Calculated properties

## InGaTe3 in #9
r²SCAN+SOC results
remark: The undoped crystal's own electrons and holes change the coefficient by 10 μV/K or more up to 10¹⁸ per cm³ at 900 K, and the second set's often at heavier doping and lower temperature too. Those values hang on the gap, and on giving electrons and holes the same relaxation time. r2SCAN usually makes a gap too narrow. HSE06 gives these bands a gap of 1.18 eV
thermoelectric power of the undoped crystal at 600 K with density-of-states scattering: 272 μV K⁻¹
thermoelectric power of the undoped crystal at 900 K with density-of-states scattering: 121 μV K⁻¹

## Sc3Pt2Ga3 in #189
r2SCAN results
EFG V_zz (Sc): 3.83 ×10²¹ V/m²
η of the EFG at Sc: 0.42
abs(C_Q) for Sc: 20.4 MHz
highest-frequency Sc NQR line: 4.29 MHz
EFG V_zz (Ga): -6.49 ×10²¹ V/m²
η of the EFG at Ga: 0.41

## ThPu2F11 in Ibam
r²SCAN+U results
μ_Pu: 3.96 Bohr magnetons

## 1L SnS2 contacted by Bi(01-12)
r²SCAN+rVV10 results
unrelaxed work of separation W_sep: 0.338 J m⁻²
WF of the contact: 4.293 eV

## YSc4Zn5(100) slab in #123, YSc4-terminated, with 5 Zn beneath
r2SCAN results
electron work function: 3.21 eV

## Rb2SrP2O7 in #15, holes
HSE06+SOC results
remark: The holes are so heavy that they may hop rather than move in bands, which the calculation assumes
maximum PF/τ at 300 K: 7.6 ×10¹⁰ W/(m K² s)
maximum PF/τ at 600 K: 11 ×10¹⁰ W/(m K² s)
maximum PF/τ at 900 K: 10 ×10¹⁰ W/(m K² s)

## Li2CdGe3 in #156
r2SCAN results
net spin moment: 0.00 Bohr magnetons per atom

## CsSm2AsS2 in P-3m1
r²SCAN+rVV10 results
theoretical density: 5.50 g/cc
E_compound − E_competing phases: 9 meV per atom